Formula  Symmetry  Functional  Remark  B/G  Longitudinal wave velocity [km s⁻¹]  vt [km s⁻¹]  Debye velocity [km s⁻¹]  Characteristic Debye temperature Θ [K]  Minimum lattice thermal conductivity [W/(m K)]
SrZnSi2  Cmcm  r²SCAN  metallic, and in good metals electrons carry most of the heat  1.61  5.30  3.09  3.43  372  0.85
La5Si2As  I4/mcm  r²SCAN  metallic, and in good metals electrons carry most of the heat  2.02  3.87  2.11  2.36  230  0.49
LiInSiO₄ olivine  -  r²SCAN  -  1.76  6.55  3.72  4.14  554  1.6
FeV2O6  C2/c  r²SCAN+U  -  3.53  5.01  2.27  2.56  319  0.93
orthorhombic CaNiAl₃  Pnma, no. 62  r²SCAN  metallic, and in good metals electrons carry most of the heat  1.54  6.70  3.96  4.38  500  1.2
tetragonal LuCo₂Ge₂  I4/mmm, no. 139  r²SCAN  metallic, and in good metals electrons carry most of the heat  1.47  4.85  2.90  3.21  386  0.97
cubic Sr₃LaP₃  P2₁3, no. 198  r²SCAN+rVV10  -  1.63  4.54  2.64  2.93  288  0.60
monoclinic Y₆C₂OS₃  C2/m, no. 12  r²SCAN  metallic, and in good metals electrons carry most of the heat  1.46  6.58  3.94  4.36  491  1.2
sanguite (KCuCl3)  P21/c  r²SCAN+rVV10  -  1.92  3.57  1.98  2.21  227  0.50
monoclinic InS  C2/m, no. 12  r²SCAN+rVV10  -  1.76  3.48  1.98  2.20  229  0.51
AcBiSnO6  P-31c  r²SCAN  -  2.51  4.94  2.52  2.82  335  0.88
monoclinic (H₃O)₂SiF₆·2H₂O  P2₁/c, no. 14  r²SCAN+rVV10  -  2.67  3.69  1.84  2.07  303  1.0
tetragonal ZnMnRuO₆  P4₂nm, no. 102  r²SCAN+U  -  2.59  7.32  3.69  4.14  570  1.8
Ba3SrCa2  P4/mmm  r²SCAN  metallic, and in good metals electrons carry most of the heat  2.58  2.36  1.19  1.34  103  0.18
RhPS  Pca21  r²SCAN  -  1.51  7.28  4.32  4.79  576  1.4
monoclinic Ba₆IrPd  C2/m, no. 12  r²SCAN+rVV10  metallic, and in good metals electrons carry most of the heat  1.58  2.24  1.31  1.45  119  0.20
trigonal V₄Ge₂CN  P3̄m1, no. 164  r²SCAN  metallic, and in good metals electrons carry most of the heat  1.59  6.53  3.82  4.23  554  1.5
tetragonal Cr₂Mn  I4/mmm, no. 139  r²SCAN  metallic, and in good metals electrons carry most of the heat  1.11  5.66  3.62  3.97  493  1.2
LaYTeS  R3m  r²SCAN+rVV10  metallic, and in good metals electrons carry most of the heat  1.77  4.72  2.68  2.98  295  0.62
triclinic C₁₁H₁₂CoN₂O₄  P1̄, no. 2  r²SCAN+rVV10  -  2.19  3.94  2.10  2.34  336  1.1
cubic ZrNi₂Zn₂₀  Fd3̄m, no. 227  r²SCAN  metallic, and in good metals electrons carry most of the heat  1.98  4.91  2.70  3.01  372  0.99
hexagonal Ti₆AlAs₂  P6̄2m, no. 189  r²SCAN  metallic, and in good metals electrons carry most of the heat  1.89  6.61  3.68  4.10  481  1.2
VCr2Si  P42/mmc  r²SCAN  metallic, and in good metals electrons carry most of the heat  1.09  7.66  4.92  5.40  708  1.9
WNi6Al  P4/mmm  r²SCAN  metallic, and in good metals electrons carry most of the heat  2.23  5.98  3.17  3.54  470  1.4